Computed values

CuGaGe2O6 (R3)
functional: HSEsol+SOC
unit cell volume (hexagonal axes): 285.0 Å³
number of formula units Z: 3

Pb4CdTe5 (I4/m)
functional: PET-OMat-S (machine-learned potential)
unit cell volume: 682.5 Å³
number of formula units Z: 2
volume per atom: 34.12 Å³

Ga5AlSbAs5 (Pm)
functional: DFT (PBE)
unit cell volume (Z = 1): 297.8 Å³

AgH (P63mc)
functional: DFT-LDA
unit cell volume (4 atoms): 42.05 Å³

Ag3SbTe3 (Pnma)
functional: r2SCAN+rVV10
unit cell volume: 798.6 Å³
number of atoms in the cell: 28

Sc3Ga2Al3P8 (Cmm2)
functional: PET-OMAD-S (machine-learned potential)
unit cell volume (Z = 2): 710.5 Å³
volume per atom: 22.20 Å³

KRbCd2F6 (Fm-3m)
functional: PET-MAD-S 1.6 (machine-learned potential)
unit cell volume: 677.9 Å³
number of formula units Z: 4

YIn2AlO6 (R3)
functional: r2SCAN meta-GGA
unit cell volume (hexagonal axes): 361.5 Å³
number of atoms in the cell: 30
volume per atom: 12.05 Å³

Ni3Cu3In2 (Pmm2)
functional: PET-OMat-S (machine-learned potential)
unit cell volume (8 atoms): 108.6 Å³

Ba24AuIn16P31 (P1)
functional: HSEsol
unit cell volume: 2115 Å³
number of formula units Z: 1
volume per atom: 29.37 Å³

KMnAl10O17 (R3m)
functional: PBE+U
unit cell volume (hexagonal axes, Z = 3): 973.5 Å³

magnesium tin nitride (I-42d)
functional: HSE06 hybrid DFT
unit cell volume: 221.6 Å³
number of formula units Z: 4

Ta4W3Mo4 (C2/m)
functional: DFT (PBEsol)
unit cell volume: 355.2 Å³
number of atoms in the cell: 22

Cu6SnWSeS7 (R3m)
functional: HSE06 hybrid DFT
unit cell volume (hexagonal axes, 48 atoms): 995.3 Å³

VCoNiPt (Pmmm)
functional: r2SCAN meta-GGA
unit cell volume: 49.68 Å³
number of atoms in the cell: 4

Sr2MnSnO6 (P-3m1)
functional: AM05+U
unit cell volume: 142.0 Å³
number of formula units Z: 1
volume per atom: 14.20 Å³